{"compound": "tantalum ruthenium germanide (TaRu3Ge2)", "space_group": "P4/mmm, No. 123", "system": "+1.6% [001] uniaxial strain", "method": "HSEsol", "calculated band gap [eV]": 0.0}
{"compound": "alpha-CF4", "space_group": "C2/c", "method": "HSE06+D3", "calculated band gap [eV]": 11.8}
{"compound": "tantalum iron arsenide (TaFeAs)", "space_group": "F-43m, No. 216", "method": "HSE06", "calculated band gap [eV]": 1.7}
{"compound": "GeSbSe", "space_group": "Pnna", "method": "HSE06+D3", "calculated band gap [eV]": 1.5}